Simulation summary

W2CuPd3 (Pmm2) by r2SCAN+SOC → unit cell volume (Z = 1) 86.57 Å³, volume per atom 14.43 Å³
C$_{14}$H$_{10}$BrN$_3$O$_3$ (No. 1) by r2SCAN+rVV10 → unit cell volume (Z = 1) 325.2 Å³
YIn$_2$Ga$_6$ (No. 191) by PBEsol → cell volume 180.8 Å³, number of atoms in the cell 9, volume per atom 20.09 Å³
trigonal Te (P3121) by OFR2 → volume of the unit cell (3 atoms) 99.21 Å³, volume per atom 33.07 Å³
YNiCu (No. 51) by r2SCAN+rVV10 → unit cell volume (6 atoms) 104.7 Å³
Ge$_5$Si (No. 4) by HSE06 → volume of the conventional unit cell 242.8 Å³, number of formula units Z 2, volume per atom 20.23 Å³
SrCrGeO5 (C2/c) by PBE+U → unit-cell volume 411.2 Å³, number of atoms in the cell 32
Cd3SSeTe (Imm2) by Stillinger-Weber (force field) → volume of the conventional unit cell (12 atoms) 343.6 Å³
CoPSe (No. 198) by r2SCAN → volume of the unit cell (Z = 4) 174.0 Å³
AuRhS$_2$ (No. 194) by PBEsol → cell volume (8 atoms) 149.7 Å³
MgUF$_5$ (No. 15) by r2SCAN+U → cell volume (28 atoms) 441.3 Å³, volume per atom 15.76 Å³
Zn$_2$Hg$_2$Se$_3$Te (No. 6) by PBEsol → unit cell volume 214.5 Å³, number of atoms in the cell 8
Be3Zn2CdSe3Te3 (P31m) by MACE-MPA-0 (machine-learned potential) → unit cell volume (Z = 1) 291.2 Å³
LiAg$_3$Se$_2$ (No. 224) by r2SCAN+rVV10 → unit cell volume 248.8 Å³, number of formula units Z 2
Li$_2$HgSiSe$_4$ (No. 121) by rMS-RPBEl → volume of the unit cell 399.7 Å³, number of atoms in the cell 16
MnAl2TiO6 (R3) by rigid-ion Morse (force field) (remark: not the ground state) → unit-cell volume (hexagonal axes) 289.9 Å³, number of formula units Z 3